First-principles data

When cubic LiAlSi (F-43m, No. 216) is calculated with DFT-r2SCAN, the unit cell volume (12 atoms) is 207.1 Å³.
When cubic MnPd3 (Pm-3m, No. 221) is calculated with optB88-vdW, the unit cell volume is 60.07 Å³, the number of formula units Z is 1 and the volume per atom is 15.02 Å³.
We ran PET-OMat-S (machine-learned potential) on tetragonal KCuVN2 (P-4m2, No. 115) and found that its unit cell volume (5 atoms) is 77.80 Å³.
When trigonal TiSi3C3Sn (P3m1, No. 156) is calculated with SevenNet-l3i5 (machine-learned potential), the unit cell volume is 114.4 Å³, the number of formula units Z is 1 and the volume per atom is 14.30 Å³.
When NaGaSeTe (P4/mmm) is calculated with DFT-PBE, the unit cell volume is 99.27 Å³ and the number of atoms in the cell is 4.
When LuNiGa2 (Cmcm) is calculated with AM05, the unit cell volume (16 atoms) is 254.8 Å³.
We ran DFT-r2SCAN on cubic ordered PdSi1.5Ge0.5 (Pn-3m, No. 224) and found that its unit cell volume (12 atoms) is 198.5 Å³.
We ran DFT-PBEsol on B32 NaIn and found that its unit cell volume (16 atoms) is 391.0 Å³ and its volume per atom is 24.43 Å³.